{"formula": "Sc5Ga3", "sg": "P63/mcm", "xc": "r2SCAN", "ρ [g cm⁻³]": 4.29}
{"formula": "ordered Sn0.5Si0.5Te", "sg": "Pm, no. 6", "xc": "r2SCAN+rVV10", "ρ [g cm⁻³]": 5.66, "energy relative to competing phases [meV/atom]": 215, "E_coh per atom [eV per atom]": 3.30}
{"formula": "Ti3Mo3PdAl intermetallic", "sg": "R3, no. 146", "xc": "r2SCAN", "ρ [g cm⁻³]": 7.522, "average distance from each atom to its closest neighbor [Å]": 2.559, "lattice parameter along the a axis [Å]": 7.056, "length of lattice vector c [Å]": 8.676, "mean bond length between the Pd site and its 12 nearest neighbours [Å]": 2.794}
{"formula": "C2F4", "sg": "P21/c, no. 14", "xc": "rev-vdW-DF2", "ρ [g cm⁻³]": 2.14, "energy relative to competing phases [meV/atom]": 391}